{"formula": "cubic elpasolite Cs2LiLaBr6", "xc": "MACE-MPA-0+D3(BJ) (machine-learned potential)", "cell volume V [Å³]": 1412, "number of atoms in the cell": 40}
{"formula": "Zn2MnSnO6", "sg": "P-31c", "xc": "r²SCAN+U+rVV10", "unit cell volume (20 atoms) [Å³]": 211.4}
{"formula": "Ti3Rh2In3", "sg": "P-62m", "xc": "r2SCAN", "cell volume V [Å³]": 140.7, "number of formula units Z": 1}
{"formula": "PdCuIn2", "sg": "Fm-3m", "xc": "HSE06", "unit-cell volume (16 atoms) [Å³]": 275.9}
{"formula": "Na2[B(OH)4]Cl", "sg": "P4/nmm", "xc": "r2SCAN", "cell volume (24 atoms) [Å³]": 250.3}
{"formula": "LiNdS2", "sg": "P2_1/c", "xc": "r²SCAN+rVV10", "cell volume V [Å³]": 327.5, "number of formula units Z": 4}
{"formula": "cubic double perovskite Pb2ScSbO6", "xc": "r²SCAN+rVV10", "unit cell volume (40 atoms) [Å³]": 527.6}
{"formula": "HgVO3", "sg": "P-1", "xc": "r²SCAN+D3(BJ)", "unit-cell volume (10 atoms) [Å³]": 141.9}
{"formula": "Sr2MgS3", "sg": "P-3m1", "xc": "r2SCAN", "volume of the unit cell (6 atoms) [Å³]": 144.1, "volume per atom [Å³]": 24.01}
{"formula": "BaLaTeS", "sg": "C2/m", "xc": "r²SCAN+SOC", "volume of the conventional unit cell [Å³]": 531.1, "number of formula units Z": 4}
{"formula": "RuNiGe2", "sg": "P2_1", "xc": "SevenNet-l3i5 (machine-learned potential)", "conventional cell volume (Z = 2) [Å³]": 111.7, "volume per atom [Å³]": 13.97}
{"formula": "Hf3Pd4Ge2Si2", "sg": "Immm", "xc": "r2SCAN", "cell volume V [Å³]": 357.7, "number of atoms in the cell": 22}
{"formula": "Re2Ni2OsIr", "sg": "P21/m", "xc": "r2SCAN", "cell volume [Å³]": 157.3, "number of formula units Z": 2}
{"formula": "TiGeSi4N8", "sg": "Pm", "xc": "r2SCAN", "unit-cell volume (14 atoms) [Å³]": 157.7, "volume per atom [Å³]": 11.26}
{"formula": "ordered Sn0.5Ge0.125Si0.375", "sg": "R3m", "xc": "optB86b-vdW", "cell volume (hexagonal axes, 24 atoms) [Å³]": 670.4}
{"formula": "SnSi3CGe3", "sg": "Cm", "xc": "GFN1-xTB (tight binding)", "unit-cell volume (16 atoms) [Å³]": 322.1}